First-principles data

formula, symmetry, method, result, experimental value
monoclinic Se6TaTi2, C2/m, r²SCAN+rVV10, E_above_hull 9 meV atom⁻¹; crystal binding energy relative to isolated atoms 4.99 eV atom⁻¹; DOS at the Fermi level 0.37 per eV per atom; band value of the electronic specific heat coefficient 7.83 mJ/(mol K²); density ρ 6.11 g/cm3; DFT+SOC formation energy -1.173 eV atom⁻¹, -
CaMg2Ga6, P6/mmm, r2SCAN, E_above_hull 86 meV atom⁻¹; crystal binding energy relative to isolated atoms 2.73 eV atom⁻¹; DOS at the Fermi level 0.34 per eV per atom; band value of the electronic specific heat coefficient 7.29 mJ/(mol K²); density ρ 4.75 g/cm3, -
cubic Ba8In3, Pm-3m, r2SCAN, E_above_hull 87 meV atom⁻¹; crystal binding energy relative to isolated atoms 2.43 eV atom⁻¹; DOS at the Fermi level 0.62 per eV per atom; band value of the electronic specific heat coefficient 16.2 mJ/(mol K²); density ρ 3.97 g/cm3, -
Cu2Au8Al, C2/m, r2SCAN, E_above_hull 30 meV atom⁻¹; crystal binding energy relative to isolated atoms 3.62 eV atom⁻¹; DOS at the Fermi level 0.27 per eV per atom; band value of the electronic specific heat coefficient 6.9 mJ/(mol K²); density ρ 16.1 g/cm3; DFT+SOC formation energy -0.104 eV atom⁻¹, -
Ti3FeRh2Al3, P-62m, r2SCAN, E_above_hull 82 meV atom⁻¹; crystal binding energy relative to isolated atoms 5.14 eV atom⁻¹; DOS at the Fermi level 0.38 per eV per atom; band value of the electronic specific heat coefficient 8.10 mJ/(mol K²); density ρ 6.18 g/cm3, -
tetragonal CoGe3Pt4Y2, P-4m2, r2SCAN, E_above_hull 50 meV atom⁻¹; crystal binding energy relative to isolated atoms 5.60 eV atom⁻¹; DOS at the Fermi level 0.53 per eV per atom; band value of the electronic specific heat coefficient 12.4 mJ/(mol K²); density ρ 11.34 g/cm3; DFT+SOC formation energy -0.850 eV atom⁻¹, -
orthorhombic B2FeNb2, Cmmm, r2SCAN, E_above_hull 54 meV atom⁻¹; crystal binding energy relative to isolated atoms 6.61 eV atom⁻¹; DOS at the Fermi level 0.32 per eV per atom; band value of the electronic specific heat coefficient 3.80 mJ/(mol K²); density ρ 7.58 g/cm3, -
monoclinic HfO8Ru2Ta, C2/m, PBEsol+DMFT, electronic heat capacity coefficient 103.34 mJ/(mol K²), -
low-cristobalite GaO4P, -, r2SCAN, CV at 50 K 19.2 J/(mol K); CV at 100 K 41.4 J/(mol K); CV at 200 K 73.8 J/(mol K); CV at 298 K 95.4 J/(mol K); CV at 600 K 127.8 J/(mol K); CV at 1000 K 140.4 J/(mol K), "GaO4P (alpha-quartz type, P3121): heat capacity 92.4 J/(mol K) (single crystal, 298 K)"
rhombohedral CCaN2, R-3m, r2SCAN, average linear CTE at room temperature 8.810 ppm/K; thermodynamic Grüneisen parameter γth at room temperature 0.964; heat capacity at room temperature under constant pressure 68.20 J/(mol K); absolute entropy at 298.15 K 69.40 J/(mol K), "heat capacity 83.2 J/(mol K) (F5_1, 298 K), standard entropy 81.6 J/(mol K) (F5_1, 298 K)"
tetragonal CeCoGe3, I4mm, r2SCAN, E_above_hull 0.0 meV atom⁻¹; crystal binding energy relative to isolated atoms 4.61 eV atom⁻¹; DOS at the Fermi level 0.43 per eV per atom; band value of the electronic specific heat coefficient 5.10 mJ/(mol K²); density ρ 7.66 g/cm3, Sommerfeld coefficient 32 mJ/(mol K²) (BaNiSn3 type)
orthorhombic NiO8RuSr4, Cmmm, r²SCAN+U, E_above_hull 0.0 meV atom⁻¹; DOS at the Fermi level 0.08 per eV per atom; band value of the electronic specific heat coefficient 2.7 mJ/(mol K²); density ρ 5.63 g/cm3, -
K3AuSn4, Pmmn, r2SCAN, CV at 50 K 117.6 J/(mol K); CV at 100 K 170.4 J/(mol K); CV at 200 K 191.2 J/(mol K); CV at 298 K 196.0 J/(mol K); CV at 600 K 198.4 J/(mol K); CV at 1000 K 199.2 J/(mol K), -
orthorhombic Ge2Ir2Ta, Pnnm, r2SCAN, E_above_hull 73 meV atom⁻¹; crystal binding energy relative to isolated atoms 6.49 eV atom⁻¹; DOS at the Fermi level 0.40 per eV per atom; band value of the electronic specific heat coefficient 4.75 mJ/(mol K²); density ρ 15.06 g/cm3; DFT+SOC formation energy -0.490 eV atom⁻¹, -
monoclinic AuRhS2, C2/c, r2SCAN, entropy of lattice vibrations at 50 K 16.8 J/(mol K); entropy of lattice vibrations at 100 K 41.2 J/(mol K); entropy of lattice vibrations at 200 K 84.8 J/(mol K); entropy of lattice vibrations at 298 K 118.0 J/(mol K); entropy of lattice vibrations at 600 K 183.2 J/(mol K); entropy of lattice vibrations at 1000 K 233.2 J/(mol K), -
rhombohedral FeHf2Mn3, R-3m, PBEsol+DMFT, electronic heat capacity coefficient 46.878 mJ/(mol K²), -